{"compound": "CuPbAsO₄", "space_group": "P-1", "system": "(001)-plane biaxial strain: -1.5%", "method": "PBEsol", "lowest optical-branch frequency at the BZ center (negative for an imaginary mode) [cm⁻¹]": 52.94, "average electronic part of the relative permittivity": 4.879, "orientationally averaged refractive index in the long-wavelength limit": 2.209}